{"formula": "NaGaTe2", "sg": "I4/mcm", "xc": "AMSET without the carriers' screening of phonons (r2SCAN's bands fitted to HSE06's, with spin-orbit coupling)", "POP share of the total hole scattering rate at 600 K (pure crystal) [%]": 98, "AMSET p-type PF_best/PF_worst at 600 K and the optimal doping for the best axis": 1.3, "AMSET best-axis power factor S²σ at optimal hole doping at 600 K [μW/(cm K²)]": 10.2, "AMSET electrical conductivity at 600 K for a hole concentration of 10¹⁹ cm⁻³ [S/cm]": 18, "AMSET-calculated mobility at 600 K for a hole concentration of 10¹⁹ cm⁻³ [cm²/(V s)]": 11}
{"formula": "rhombohedral ZrCaN2", "sg": "R-3m, #166", "xc": "AMSET without the carriers' screening of phonons (r2SCAN's bands fitted to HSE06's, with spin-orbit coupling)", "POP share of the total hole scattering rate at 600 K (pure crystal) [%]": 98, "AMSET p-type PF_best/PF_worst at 600 K and the optimal doping for the best axis": 1.9, "AMSET best-axis power factor S²σ at optimal hole doping at 600 K [μW/(cm K²)]": 8.3, "AMSET electrical conductivity at 600 K for a hole concentration of 10¹⁹ cm⁻³ [S/cm]": 34, "AMSET-calculated mobility at 600 K for a hole concentration of 10¹⁹ cm⁻³ [cm²/(V s)]": 21}